Formula  Functional  Remark  Result
orthorhombic GeAsSe(001) with a tetragonal CsAuCl3(001) overlayer  r²SCAN+rVV10  -  work of separation 0.18 J/m²; shortest distance across 3.47 Å; interface dipole -0.35 eV
tetragonal InGaAs2(100) [zincblende (110)] with a tetragonal W2B(211) overlayer  r²SCAN+rVV10  this method failed a lab check: work of separation  work of separation 2.21 J/m²